formula  symmetry  functional  remark  largest atomic magnetic moment [μB]  magnetic polarization J [T]  abs(P(EF)) [%]
Ba2Ta6Nb9O32  R-3  r2SCAN meta-GGA  the magnetic order is undecided  0.07  0.01  10